{"compound": "tetragonal Pb4CaTe5", "space_group": "I4/m", "system": "temperature: 600, bands: hse06, carriers: holes, doping: 19", "method": "AMSET without the carriers' screening of phonons (r2SCAN's bands fitted to HSE06's, with spin-orbit coupling)", "μp at 600 K from AMSET [cm² V⁻¹ s⁻¹]": 42, "AMSET hole mobility along the second-best axis at 600 K [cm² V⁻¹ s⁻¹]": 42, "POP share of the total hole scattering rate at 600 K (pure crystal) [%]": 97, "polar optical phonon scattering rate of holes in the pure crystal at 600 K [per ps]": 146.9, "AMSET-calculated mobility at 600 K for a hole concentration of 10¹⁹ cm⁻³ [cm² V⁻¹ s⁻¹]": 41, "AMSET-predicted p-type electrical conductivity at a carrier density of 10¹⁹ cm⁻³ and T = 600 K [S/cm]": 66}